Computed values

At the r2SCAN+U level, BaMnSnF6 (space group P3) (remark: without LO-TO splitting) shows a highest-frequency Γ mode without LO–TO splitting of 419 1/cm.
According to r2SCAN, Sr₄RhTaO₈ (space group Cmmm, orthorhombic) has an optical dielectric constant of 4.64, an ionic contribution to the dielectric constant of 13.5, an index of refraction (n) of 2.15, a birefringence of 0.074, a R (below E_g) of 0.134 and an electronic dipole polarizability of 25.8 Å³ per formula unit.